DFT results

alpha-aluminum hydride / r2SCAN meta-GGA / main component V_zz of the EFG tensor at Al: -0.03 ×10²¹ V/m² / Al-site field-gradient asymmetry parameter: 0.00 / magnitude of C_Q(Al): 0.108 MHz / highest zero-field quadrupole resonance frequency of the Al nuclei: 0.032 MHz / main component V_zz of the EFG tensor at H: 1.34 ×10²¹ V/m² / H-site field-gradient asymmetry parameter: 0.14
LaPdCuAl (space group R3m) / r2SCAN meta-GGA / main component V_zz of the EFG tensor at Al: 3.30 ×10²¹ V/m² / Al-site field-gradient asymmetry parameter: 0.00 / magnitude of C_Q(Al): 11.7 MHz / highest zero-field quadrupole resonance frequency of the Al nuclei: 3.50 MHz
orthorhombic Eu₂Rh₅B₄ (space group Fmmm, orthorhombic) / r2SCAN meta-GGA / main component V_zz of the EFG tensor at Eu: -17.0 ×10²¹ V/m² / Eu-site field-gradient asymmetry parameter: 0.90 / magnitude of C_Q(Eu): 371 MHz / highest zero-field quadrupole resonance frequency of the Eu nuclei: 99.9 MHz / main component V_zz of the EFG tensor at B: 0.66 ×10²¹ V/m² / B-site field-gradient asymmetry parameter: 0.72
BaSb2As (space group C2/m) / r2SCAN+rVV10 / main component V_zz of the EFG tensor at Ba: 3.25 ×10²¹ V/m² / Ba-site field-gradient asymmetry parameter: 0.95 / magnitude of C_Q(Ba): 18.5 MHz / highest zero-field quadrupole resonance frequency of the Ba nuclei: 10.6 MHz / main component V_zz of the EFG tensor at Sb: -45.3 ×10²¹ V/m² / Sb-site field-gradient asymmetry parameter: 0.44
orthorhombic FePd₃ (space group Pmmn, orthorhombic) / r2SCAN meta-GGA / main component V_zz of the EFG tensor at Fe: -1.45 ×10²¹ V/m² / Fe-site field-gradient asymmetry parameter: 0.88
orthorhombic BaCu₄Si₂ (space group Cmmm, orthorhombic) / r2SCAN meta-GGA / main component V_zz of the EFG tensor at Ba: -5.48 ×10²¹ V/m² / Ba-site field-gradient asymmetry parameter: 0.28 / magnitude of C_Q(Ba): 31.3 MHz / highest zero-field quadrupole resonance frequency of the Ba nuclei: 15.8 MHz / main component V_zz of the EFG tensor at Si: 2.52 ×10²¹ V/m² / Si-site field-gradient asymmetry parameter: 0.46
Bi6MgNb3O18 (space group P1) / r2SCAN meta-GGA / main component V_zz of the EFG tensor at Mg: -1.00 ×10²¹ V/m² / Mg-site field-gradient asymmetry parameter: 0.65 / magnitude of C_Q(Mg): 4.84 MHz / highest zero-field quadrupole resonance frequency of the Mg nuclei: 1.35 MHz
orthorhombic Sc₃PtO (space group Cmcm, orthorhombic) / r2SCAN meta-GGA / main component V_zz of the EFG tensor at O: 1.62 ×10²¹ V/m² / O-site field-gradient asymmetry parameter: 0.39 / magnitude of C_Q(O): 1.00 MHz / highest zero-field quadrupole resonance frequency of the O nuclei: 0.293 MHz
SrAg2InS4 (space group I-42m) / r2SCAN meta-GGA / main component V_zz of the EFG tensor at Ag: 12.5 ×10²¹ V/m² / Ag-site field-gradient asymmetry parameter: 0.00 / main component V_zz of the EFG tensor at Sr: -3.31 ×10²¹ V/m² / Sr-site field-gradient asymmetry parameter: 0.00 / magnitude of C_Q(Sr): 24.4 MHz / highest zero-field quadrupole resonance frequency of the Sr nuclei: 4.07 MHz
tetragonal La₂RuSe (space group P4mm, tetragonal) / r2SCAN+rVV10 / main component V_zz of the EFG tensor at Ru: 5.21 ×10²¹ V/m² / Ru-site field-gradient asymmetry parameter: 0.00 / magnitude of C_Q(Ru): 57.9 MHz / highest zero-field quadrupole resonance frequency of the Ru nuclei: 17.4 MHz / main component V_zz of the EFG tensor at Se: -4.79 ×10²¹ V/m² / Se-site field-gradient asymmetry parameter: 0.00
orthorhombic Co₅Pt₆Cu (space group Cmmm, orthorhombic) / r2SCAN meta-GGA / main component V_zz of the EFG tensor at Cu: -1.46 ×10²¹ V/m² / magnitude of C_Q(Cu): 7.77 MHz / highest zero-field quadrupole resonance frequency of the Cu nuclei: 3.89 MHz
tetragonal Sr₂AgAu₄Al₃ (space group P4̄m2, tetragonal) / r2SCAN meta-GGA / main component V_zz of the EFG tensor at Sr: -1.69 ×10²¹ V/m² / Sr-site field-gradient asymmetry parameter: 0.98 / magnitude of C_Q(Sr): 12.4 MHz / highest zero-field quadrupole resonance frequency of the Sr nuclei: 1.90 MHz / main component V_zz of the EFG tensor at Ag: 4.62 ×10²¹ V/m² / Ag-site field-gradient asymmetry parameter: 0.00
orthorhombic NaNiIrO₄ (space group Imma, orthorhombic) / r2SCAN+U / main component V_zz of the EFG tensor at Na: -0.32 ×10²¹ V/m² / Na-site field-gradient asymmetry parameter: 0.74 / magnitude of C_Q(Na): 0.798 MHz / highest zero-field quadrupole resonance frequency of the Na nuclei: 0.434 MHz / main component V_zz of the EFG tensor at Ni: 2.86 ×10²¹ V/m² / Ni-site field-gradient asymmetry parameter: 0.51
Sr2Au4ZnSi3 (space group P-4m2) / r2SCAN meta-GGA / main component V_zz of the EFG tensor at Sr: 1.67 ×10²¹ V/m² / Sr-site field-gradient asymmetry parameter: 0.15 / magnitude of C_Q(Sr): 12.3 MHz / highest zero-field quadrupole resonance frequency of the Sr nuclei: 2.05 MHz / main component V_zz of the EFG tensor at Zn: 1.06 ×10²¹ V/m² / Zn-site field-gradient asymmetry parameter: 0.00
hexagonal Y₆PtSb₂ (space group P6̄2m, hexagonal) / r2SCAN+rVV10 / main component V_zz of the EFG tensor at Sb: -2.79 ×10²¹ V/m² / Sb-site field-gradient asymmetry parameter: 0.00 / magnitude of C_Q(Sb): 36.6 MHz / highest zero-field quadrupole resonance frequency of the Sb nuclei: 11.0 MHz
orthorhombic Ru₃Ga₂Al (space group Cmmm, orthorhombic) / r2SCAN meta-GGA / main component V_zz of the EFG tensor at Ga: 0.40 ×10²¹ V/m² / Ga-site field-gradient asymmetry parameter: 0.16 / magnitude of C_Q(Ga): 1.66 MHz / highest zero-field quadrupole resonance frequency of the Ga nuclei: 0.831 MHz / main component V_zz of the EFG tensor at Al: -0.29 ×10²¹ V/m² / Al-site field-gradient asymmetry parameter: 0.06